Ba2Ag2Al (C2/c) by r2SCAN -> bulk modulus 29 GPa
Hf2TaNbC4 (P2/m, No. 10) by r2SCAN -> bulk modulus 287 GPa